Simulation summary

Experiment gives Hg0.2Cd0.8Te (alloy, F-43m) an electron mobility of 1260 cm²/(V s) (298 K). AMSET without the carriers' screening of phonons (r2SCAN's bands fitted to HSE06's, with spin-orbit coupling) predicts that ordered Hg0.2Cd0.8Te (#160) has an n-type carrier mobility at 300 K computed with AMSET of 833 cm2/V·s, an AMSET power factor at 300 K and optimal electron doping of 3.2 μW/(cm K²), a S (AMSET, n_e = 10¹⁹ cm⁻³, T = 300 K) of -61 μV/K, a maximum figure of merit zT under electron doping at 300 K using an assumed lattice thermal conductivity of 0.09, an AMSET-calculated n-type mobility at 300 K along the axis with the second-highest mobility of 933 cm2/V·s and a polar optical phonon scattering rate of electrons in the pure crystal at 300 K of 23.8 per ps.
AMSET without the carriers' screening of phonons (r2SCAN's bands fitted to HSE06's, with spin-orbit coupling) gives silicon monotelluride (SiTe) (#36) an n-type carrier mobility at 300 K computed with AMSET of 241 cm2/V·s, an AMSET power factor at 300 K and optimal electron doping of 13.9 μW/(cm K²), a S (AMSET, n_e = 10¹⁹ cm⁻³, T = 300 K) of -231 μV/K, a maximum figure of merit zT under electron doping at 300 K using an assumed lattice thermal conductivity of 0.34, an AMSET-calculated n-type mobility at 300 K along the axis with the second-highest mobility of 174 cm2/V·s and a polar optical phonon scattering rate of electrons in the pure crystal at 300 K of 22.6 per ps.